DFT results

Compound  Symmetry  Theory  Conventional cell volume (hexagonal axes) [Å³]  Number of formula units Z
Sr<sub>9</sub>Ni<sub>7</sub>O<sub>21</sub>  R-3c, No. 167  r2SCAN+U  2784  6